Computed values

Task: estimate the r2SCAN+rVV10 result for AsLa4Se2Sn [P2/m, no. 10].
Answer: distance to the convex hull 25 meV/atom, cohesion energy 5.44 eV atom⁻¹, electronic DOS g(EF) 0.30 per eV per atom, band value of the electronic specific heat coefficient 5.76 mJ/(mol K²), ρ_calc 6.18 g/cm3 and formation energy with SOC -1.841 eV atom⁻¹

Q: What does r2SCAN+rVV10 give for Nb5S8 [P312, no. 149]?
A: The distance to the convex hull is 12 meV/atom, the cohesion energy is 5.83 eV atom⁻¹, the electronic DOS g(EF) is 0.28 per eV per atom, the band value of the electronic specific heat coefficient is 8.5 mJ/(mol K²) and the ρ_calc is 4.98 g/cm3.

Task: estimate the r2SCAN meta-GGA result for AlNi2Pt6 [C2/m, no. 12].
Answer: distance to the convex hull 30 meV/atom, cohesion energy 5.59 eV atom⁻¹, electronic DOS g(EF) 0.61 per eV per atom, band value of the electronic specific heat coefficient 12.96 mJ/(mol K²), ρ_calc 17.12 g/cm3 and formation energy with SOC -0.354 eV atom⁻¹

Q: What does r2SCAN meta-GGA give for Ge2Rh5Th2 [P4/mmm, no. 123]?
A: The distance to the convex hull is 0.0 meV/atom, the cohesion energy is 6.13 eV atom⁻¹, the electronic DOS g(EF) is 0.32 per eV per atom, the band value of the electronic specific heat coefficient is 6.84 mJ/(mol K²), the ρ_calc is 11.62 g/cm3 and the formation energy with SOC is -0.929 eV atom⁻¹.

Q: What does r2SCAN meta-GGA give for VFeRuAl [F-43m]?
A: The distance to the convex hull is 30 meV/atom, the cohesion energy is 5.28 eV atom⁻¹, the electronic DOS g(EF) is 0.06 per eV per atom, the band value of the electronic specific heat coefficient is 0.56 mJ/(mol K²) and the ρ_calc is 7.89 g/cm3.

Task: estimate the r2SCAN meta-GGA result for AsCu6Se2 [C2/c, no. 15].
Answer: distance to the convex hull 70 meV/atom, cohesion energy 3.52 eV atom⁻¹, electronic DOS g(EF) 0.43 per eV per atom, band value of the electronic specific heat coefficient 9.09 mJ/(mol K²) and ρ_calc 7.08 g/cm3

Q: What does r2SCAN meta-GGA give for Ag2Ca5Sr2 [Cmce, no. 64]?
A: The distance to the convex hull is 32 meV/atom, the cohesion energy is 2.32 eV atom⁻¹, the electronic DOS g(EF) is 0.85 per eV per atom, the band value of the electronic specific heat coefficient is 18.09 mJ/(mol K²) and the ρ_calc is 2.81 g/cm3.

Q: What does r2SCAN meta-GGA give for Ni4Sr3Zn4 [I-43m, no. 217]?
A: The distance to the convex hull is 5 meV/atom, the cohesion energy is 2.92 eV atom⁻¹, the electronic DOS g(EF) is 0.79 per eV per atom, the band value of the electronic specific heat coefficient is 20.5 mJ/(mol K²) and the ρ_calc is 5.92 g/cm3.

Task: estimate the r2SCAN meta-GGA result for BaGe2Mg [Pnma, no. 62].
Answer: distance to the convex hull 49 meV/atom, cohesion energy 3.41 eV atom⁻¹, electronic DOS g(EF) 0.17 per eV per atom, band value of the electronic specific heat coefficient 1.60 mJ/(mol K²) and ρ_calc 4.92 g/cm3

Task: estimate the r2SCAN meta-GGA result for H2Nb3Sn [Ama2, no. 40].
Answer: distance to the convex hull 10 meV/atom, cohesion energy 4.82 eV atom⁻¹, electronic DOS g(EF) 0.32 per eV per atom, band value of the electronic specific heat coefficient 4.50 mJ/(mol K²), ρ_calc 8.31 g/cm3 and formation energy with SOC -0.282 eV atom⁻¹

Q: What does r2SCAN+rVV10 give for AsGe3Te6 [P21/m, no. 11]?
A: The distance to the convex hull is 81 meV/atom, the cohesion energy is 2.99 eV atom⁻¹, the electronic DOS g(EF) is 0.29 per eV per atom, the band value of the electronic specific heat coefficient is 6.8 mJ/(mol K²), the ρ_calc is 6.09 g/cm3 and the formation energy with SOC is 0.038 eV atom⁻¹.

Q: What does r2SCAN meta-GGA give for FeNbRuSn [F-43m, no. 216]?
A: The distance to the convex hull is 74 meV/atom, the cohesion energy is 5.34 eV atom⁻¹, the electronic DOS g(EF) is 0.32 per eV per atom, the band value of the electronic specific heat coefficient is 3.08 mJ/(mol K²), the ρ_calc is 9.79 g/cm3 and the formation energy with SOC is -0.177 eV atom⁻¹.

Task: estimate the r2SCAN meta-GGA result for N6YZr5 [C2/m, no. 12].
Answer: distance to the convex hull 22 meV/atom, cohesion energy 7.05 eV atom⁻¹, electronic DOS g(EF) 0.31 per eV per atom, band value of the electronic specific heat coefficient 8.6 mJ/(mol K²) and ρ_calc 7.02 g/cm3

Task: estimate the r2SCAN meta-GGA result for BaMg6Sr6 [Immm, no. 71].
Answer: distance to the convex hull 90 meV/atom, cohesion energy 1.76 eV atom⁻¹, electronic DOS g(EF) 1.03 per eV per atom, band value of the electronic specific heat coefficient 31.5 mJ/(mol K²) and ρ_calc 2.59 g/cm3

Task: estimate the r2SCAN meta-GGA result for Mg2Pd4BiSb [R-3m].
Answer: distance to the convex hull 53 meV/atom, cohesion energy 3.60 eV atom⁻¹, electronic DOS g(EF) 0.32 per eV per atom, band value of the electronic specific heat coefficient 5.92 mJ/(mol K²), ρ_calc 9.42 g/cm3 and formation energy with SOC -0.492 eV atom⁻¹

Task: estimate the r2SCAN meta-GGA result for Rh2Al [Pnma].
Answer: distance to the convex hull 62 meV/atom, cohesion energy 5.54 eV atom⁻¹, electronic DOS g(EF) 0.57 per eV per atom, band value of the electronic specific heat coefficient 4.02 mJ/(mol K²) and ρ_calc 9.51 g/cm3

Task: estimate the r2SCAN meta-GGA result for ordered Ta0.5Nb0.5Ni3 [Pmm2, no. 25].
Answer: distance to the convex hull 2 meV/atom, cohesion energy 5.60 eV atom⁻¹, electronic DOS g(EF) 0.61 per eV per atom, band value of the electronic specific heat coefficient 5.76 mJ/(mol K²), ρ_calc 10.82 g/cm3 and formation energy with SOC -0.312 eV atom⁻¹

Task: estimate the r2SCAN meta-GGA result for Sr3Cu4Zn4 [C2/m].
Answer: distance to the convex hull 50 meV/atom, cohesion energy 2.58 eV atom⁻¹, electronic DOS g(EF) 0.52 per eV per atom, band value of the electronic specific heat coefficient 13.4 mJ/(mol K²) and ρ_calc 5.46 g/cm3

Q: What does r2SCAN meta-GGA give for YSc [Pmma]?
A: The distance to the convex hull is 30 meV/atom, the cohesion energy is 4.04 eV atom⁻¹, the electronic DOS g(EF) is 0.84 per eV per atom, the band value of the electronic specific heat coefficient is 3.98 mJ/(mol K²) and the ρ_calc is 3.80 g/cm3.

Task: estimate the r2SCAN meta-GGA result for In2Sc2Sr [P4/mbm, no. 127].
Answer: distance to the convex hull 92 meV/atom, cohesion energy 3.35 eV atom⁻¹, electronic DOS g(EF) 0.61 per eV per atom, band value of the electronic specific heat coefficient 7.20 mJ/(mol K²) and ρ_calc 5.17 g/cm3

Task: estimate the r2SCAN+rVV10 result for As2SbSn3 [Fmm2, no. 42].
Answer: distance to the convex hull 22 meV/atom, cohesion energy 3.27 eV atom⁻¹, electronic DOS g(EF) 0.29 per eV per atom, band value of the electronic specific heat coefficient 4.08 mJ/(mol K²), ρ_calc 6.62 g/cm3 and formation energy with SOC -0.044 eV atom⁻¹

Q: What does r2SCAN+rVV10 give for InSnBi [I4mm]?
A: The distance to the convex hull is 154 meV/atom, the cohesion energy is 2.76 eV atom⁻¹, the electronic DOS g(EF) is 0.51 per eV per atom, the band value of the electronic specific heat coefficient is 3.57 mJ/(mol K²), the ρ_calc is 8.77 g/cm3 and the formation energy with SOC is 0.129 eV atom⁻¹.

Q: What does r2SCAN meta-GGA give for PdTaTi [P4/nmm, no. 129]?
A: The distance to the convex hull is 50 meV/atom, the cohesion energy is 5.90 eV atom⁻¹, the electronic DOS g(EF) is 0.73 per eV per atom, the band value of the electronic specific heat coefficient is 5.13 mJ/(mol K²), the ρ_calc is 11.37 g/cm3 and the formation energy with SOC is -0.322 eV atom⁻¹.

Task: estimate the r2SCAN meta-GGA result for Y3Co2Ge4 [C2/m].
Answer: distance to the convex hull 84 meV/atom, cohesion energy 4.81 eV atom⁻¹, electronic DOS g(EF) 0.36 per eV per atom, band value of the electronic specific heat coefficient 7.65 mJ/(mol K²) and ρ_calc 6.37 g/cm3